{"compound": "Bi1 In2 Ni1 O6", "space_group": "R3, rhombohedral", "method": "r2SCAN+U", "first moment of the normalized phonon density of states [cm⁻¹]": 293, "Debye temperature θ_D from the average phonon frequency [K]": 561, "largest gap in the phonon spectrum [cm⁻¹]": 7, "E_ZPE [meV/atom]": 54.4, "constant-volume specific heat capacity at 298 K [J/g·K]": 0.348}
{"compound": "Cr1 Nb4 S8", "space_group": "P6₃/mmc, hexagonal", "method": "r²SCAN", "Cr-projected ⟨ω_ph⟩ [cm⁻¹]": 221, "Nb-projected ⟨ω_ph⟩ [cm⁻¹]": 213, "S-projected ⟨ω_ph⟩ [cm⁻¹]": 301}
{"compound": "Li1 O6 Re1 Sr2", "space_group": "I4/m, tetragonal", "method": "r²SCAN", "Li-projected ⟨ω_ph⟩ [cm⁻¹]": 344, "Sr-projected ⟨ω_ph⟩ [cm⁻¹]": 122, "Re-projected ⟨ω_ph⟩ [cm⁻¹]": 196, "O-projected ⟨ω_ph⟩ [cm⁻¹]": 422}
{"compound": "Cd4 O1 S3", "space_group": "Pmn2₁, orthorhombic", "method": "r²SCAN", "Cd-projected ⟨ω_ph⟩ [cm⁻¹]": 103, "O-projected ⟨ω_ph⟩ [cm⁻¹]": 387, "S-projected ⟨ω_ph⟩ [cm⁻¹]": 246}
{"compound": "Al2 Ir1 O6", "space_group": "P4₂/mnm, tetragonal", "method": "r²SCAN", "Al-projected ⟨ω_ph⟩ [cm⁻¹]": 393, "Ir-projected ⟨ω_ph⟩ [cm⁻¹]": 222, "O-projected ⟨ω_ph⟩ [cm⁻¹]": 519}
{"compound": "Al3 Ru1 Sc4", "space_group": "P4/mmm, tetragonal", "method": "r²SCAN", "Sc-projected ⟨ω_ph⟩ [cm⁻¹]": 212, "Ru-projected ⟨ω_ph⟩ [cm⁻¹]": 149, "Al-projected ⟨ω_ph⟩ [cm⁻¹]": 243}
{"compound": "Ag2 Cd1 S1 Sn1 Te3", "space_group": "Cm, monoclinic", "method": "r2SCAN+rVV10", "Ag-projected ⟨ω_ph⟩ [cm⁻¹]": 76, "Cd-projected ⟨ω_ph⟩ [cm⁻¹]": 90, "Sn-projected ⟨ω_ph⟩ [cm⁻¹]": 130, "Te-projected ⟨ω_ph⟩ [cm⁻¹]": 106, "S-projected ⟨ω_ph⟩ [cm⁻¹]": 239}
{"compound": "Mo2 Se1 Te3", "space_group": "P3m1, trigonal", "method": "r2SCAN+rVV10", "Mo-projected ⟨ω_ph⟩ [cm⁻¹]": 210, "Te-projected ⟨ω_ph⟩ [cm⁻¹]": 139, "Se-projected ⟨ω_ph⟩ [cm⁻¹]": 177}
{"compound": "K1 S2 Sc1", "space_group": "R-3m, rhombohedral", "method": "r²SCAN", "K-projected ⟨ω_ph⟩ [cm⁻¹]": 133, "Sc-projected ⟨ω_ph⟩ [cm⁻¹]": 203, "S-projected ⟨ω_ph⟩ [cm⁻¹]": 227}
{"compound": "B7 Mg1", "space_group": "Imma, orthorhombic", "method": "r²SCAN", "Mg-projected ⟨ω_ph⟩ [cm⁻¹]": 263, "B-projected ⟨ω_ph⟩ [cm⁻¹]": 697}
{"compound": "Ag3 C6 K1 Mn1 N6", "space_group": "P312, trigonal", "method": "r²SCAN", "K-projected ⟨ω_ph⟩ [cm⁻¹]": 118, "Ag-projected ⟨ω_ph⟩ [cm⁻¹]": 89, "Mn-projected ⟨ω_ph⟩ [cm⁻¹]": 167, "C-projected ⟨ω_ph⟩ [cm⁻¹]": 631, "N-projected ⟨ω_ph⟩ [cm⁻¹]": 529}
{"compound": "As1 Ca1 O6 Ta1", "space_group": "P-31c, trigonal", "method": "r²SCAN", "Ca-projected ⟨ω_ph⟩ [cm⁻¹]": 198, "Ta-projected ⟨ω_ph⟩ [cm⁻¹]": 167, "As-projected ⟨ω_ph⟩ [cm⁻¹]": 305, "O-projected ⟨ω_ph⟩ [cm⁻¹]": 478}
{"compound": "half-Heusler TmPtSb", "method": "r²SCAN", "Tm-projected ⟨ω_ph⟩ [cm⁻¹]": 121, "Pt-projected ⟨ω_ph⟩ [cm⁻¹]": 97, "Sb-projected ⟨ω_ph⟩ [cm⁻¹]": 138}
{"compound": "Ca3 Ge1 N3", "space_group": "R-3, rhombohedral", "method": "r²SCAN", "Ca-projected ⟨ω_ph⟩ [cm⁻¹]": 217, "Ge-projected ⟨ω_ph⟩ [cm⁻¹]": 248, "N-projected ⟨ω_ph⟩ [cm⁻¹]": 428}
{"compound": "As2 Cd1 O6", "space_group": "P-31m, trigonal", "method": "r²SCAN", "Cd-projected ⟨ω_ph⟩ [cm⁻¹]": 122, "As-projected ⟨ω_ph⟩ [cm⁻¹]": 320, "O-projected ⟨ω_ph⟩ [cm⁻¹]": 515}
{"compound": "Cu2HgSnTeS3", "space_group": "Cm", "method": "r²SCAN", "first moment of the normalized phonon density of states [cm⁻¹]": 157, "Debye temperature θ_D from the average phonon frequency [K]": 301, "largest gap in the phonon spectrum [cm⁻¹]": 25, "E_ZPE [meV/atom]": 29.1, "constant-volume specific heat capacity at 298 K [J/g·K]": 0.280}
{"compound": "La1 Mn1 O4", "space_group": "I4₁/amd, tetragonal", "method": "r2SCAN+U", "La-projected ⟨ω_ph⟩ [cm⁻¹]": 135, "Mn-projected ⟨ω_ph⟩ [cm⁻¹]": 372, "O-projected ⟨ω_ph⟩ [cm⁻¹]": 403}
{"compound": "Y4RhAl", "space_group": "F-43m", "method": "r²SCAN", "Y-projected ⟨ω_ph⟩ [cm⁻¹]": 122, "Rh-projected ⟨ω_ph⟩ [cm⁻¹]": 108, "Al-projected ⟨ω_ph⟩ [cm⁻¹]": 192}
{"compound": "Ba1 Ga1 O6 Te1", "space_group": "P-31c, trigonal", "method": "r²SCAN", "first moment of the normalized phonon density of states [cm⁻¹]": 328, "Debye temperature θ_D from the average phonon frequency [K]": 629, "largest gap in the phonon spectrum [cm⁻¹]": 47, "E_ZPE [meV/atom]": 60.9, "constant-volume specific heat capacity at 298 K [J/g·K]": 0.410}
{"compound": "C2 N2 S2 Sr1", "space_group": "C2/c, monoclinic", "method": "r²SCAN", "Sr-projected ⟨ω_ph⟩ [cm⁻¹]": 112, "C-projected ⟨ω_ph⟩ [cm⁻¹]": 757, "N-projected ⟨ω_ph⟩ [cm⁻¹]": 550, "S-projected ⟨ω_ph⟩ [cm⁻¹]": 230}
{"compound": "Al1 Cu1 Se4 Sn1", "space_group": "I-4, tetragonal", "method": "r2SCAN+rVV10", "Cu-projected ⟨ω_ph⟩ [cm⁻¹]": 117, "Al-projected ⟨ω_ph⟩ [cm⁻¹]": 309, "Sn-projected ⟨ω_ph⟩ [cm⁻¹]": 141, "Se-projected ⟨ω_ph⟩ [cm⁻¹]": 148}
{"compound": "Hf(SO₄)₂·4H₂O", "space_group": "Fddd, orthorhombic", "method": "r2SCAN+rVV10", "Hf-projected ⟨ω_ph⟩ [cm⁻¹]": 151, "H-projected ⟨ω_ph⟩ [cm⁻¹]": 1658, "S-projected ⟨ω_ph⟩ [cm⁻¹]": 693, "O-projected ⟨ω_ph⟩ [cm⁻¹]": 501}
{"compound": "Ge3 Y5", "space_group": "P6₃/mcm, hexagonal", "method": "r²SCAN", "Y-projected ⟨ω_ph⟩ [cm⁻¹]": 131, "Ge-projected ⟨ω_ph⟩ [cm⁻¹]": 143}
{"compound": "matlockite-type BaIF", "space_group": "P4/nmm, tetragonal", "method": "r2SCAN+rVV10", "Ba-projected ⟨ω_ph⟩ [cm⁻¹]": 94, "I-projected ⟨ω_ph⟩ [cm⁻¹]": 74, "F-projected ⟨ω_ph⟩ [cm⁻¹]": 213}
{"compound": "L10 FePd", "space_group": "P4/mmm", "method": "r²SCAN", "Fe-projected ⟨ω_ph⟩ [cm⁻¹]": 175, "Pd-projected ⟨ω_ph⟩ [cm⁻¹]": 151}
{"compound": "Co1 Rb2 Se2", "space_group": "Ibam, orthorhombic", "method": "r2SCAN+rVV10", "Rb-projected ⟨ω_ph⟩ [cm⁻¹]": 75, "Co-projected ⟨ω_ph⟩ [cm⁻¹]": 165, "Se-projected ⟨ω_ph⟩ [cm⁻¹]": 120}
{"compound": "As1 Cu2 K4 Sb1", "space_group": "Amm2, orthorhombic", "method": "r2SCAN+rVV10", "K-projected ⟨ω_ph⟩ [cm⁻¹]": 104, "Cu-projected ⟨ω_ph⟩ [cm⁻¹]": 124, "Sb-projected ⟨ω_ph⟩ [cm⁻¹]": 101, "As-projected ⟨ω_ph⟩ [cm⁻¹]": 136}
{"compound": "Al2 Ca1 P2", "space_group": "P6₃/mmc, hexagonal", "method": "r²SCAN", "Ca-projected ⟨ω_ph⟩ [cm⁻¹]": 182, "Al-projected ⟨ω_ph⟩ [cm⁻¹]": 277, "P-projected ⟨ω_ph⟩ [cm⁻¹]": 270}
{"compound": "monoclinic AlNbO4", "space_group": "C2/m", "method": "r²SCAN", "Al-projected ⟨ω_ph⟩ [cm⁻¹]": 393, "Nb-projected ⟨ω_ph⟩ [cm⁻¹]": 280, "O-projected ⟨ω_ph⟩ [cm⁻¹]": 477}
{"compound": "H4 Mg1 Sr1", "space_group": "Cmc2₁, orthorhombic", "method": "r²SCAN", "Sr-projected ⟨ω_ph⟩ [cm⁻¹]": 110, "Mg-projected ⟨ω_ph⟩ [cm⁻¹]": 254, "H-projected ⟨ω_ph⟩ [cm⁻¹]": 911}
{"compound": "PtSe2", "space_group": "R-3m", "method": "r2SCAN+rVV10", "Pt-projected ⟨ω_ph⟩ [cm⁻¹]": 146, "Se-projected ⟨ω_ph⟩ [cm⁻¹]": 176}
{"compound": "Cu2 In2 S3 Se1", "space_group": "C2, monoclinic", "method": "r²SCAN", "Cu-projected ⟨ω_ph⟩ [cm⁻¹]": 110, "In-projected ⟨ω_ph⟩ [cm⁻¹]": 123, "Se-projected ⟨ω_ph⟩ [cm⁻¹]": 156, "S-projected ⟨ω_ph⟩ [cm⁻¹]": 261}